First-principles data

## tetragonal Mg<sub>2</sub>SnAs<sub>2</sub>Se (I-4m2), temperature: 300, mass of: Mg, mass: 65.4
Boltzmann equation in PET-MAD, on a structure that the potential relaxed and DFT didn't, with Mg's mass set to 65.4 results
average lattice thermal conductivity at room temperature from the Boltzmann transport equation (machine-learned potential, mass of one element changed): 13.61 W/m·K
largest principal value of the MLIP-BTE lattice thermal conductivity tensor at room temperature after mass substitution on one element: 15.43 W/m·K
phonon thermal conductivity κ<sub>ph</sub> in the lowest-κ direction at room temperature, from the Boltzmann equation with an ML potential and a modified mass for one element: 9.96 W/m·K
κ<sub>L</sub>,max/κ<sub>L</sub>,min at room temperature with the mass of one element altered (MLIP, BTE): 1.55
directionally averaged lattice thermal conductivity of the isotopically pure crystal at room temperature from the Boltzmann transport equation using a machine-learned interatomic potential, with a modified mass for one element: 14.21 W/m·K
MLIP-BTE average phonon linewidth normalized by frequency at room temperature with mass substitution on one element: 0.74 %

## orthorhombic magnesium tin nitride (MgSnN<sub>2</sub>) (Pna2<sub>1</sub>), temperature: 300, mass of: Sn, mass: 28.1
Boltzmann equation in PET-MAD, on a structure that the potential relaxed and DFT didn't, with Sn's mass set to 28.1 results
average lattice thermal conductivity at room temperature from the Boltzmann transport equation (machine-learned potential, mass of one element changed): 84.91 W/m·K
largest principal value of the MLIP-BTE lattice thermal conductivity tensor at room temperature after mass substitution on one element: 91.00 W/m·K
phonon thermal conductivity κ<sub>ph</sub> in the lowest-κ direction at room temperature, from the Boltzmann equation with an ML potential and a modified mass for one element: 76.18 W/m·K
κ<sub>L</sub>,max/κ<sub>L</sub>,min at room temperature with the mass of one element altered (MLIP, BTE): 1.19
directionally averaged lattice thermal conductivity of the isotopically pure crystal at room temperature from the Boltzmann transport equation using a machine-learned interatomic potential, with a modified mass for one element: 92.18 W/m·K
MLIP-BTE average phonon linewidth normalized by frequency at room temperature with mass substitution on one element: 0.34 %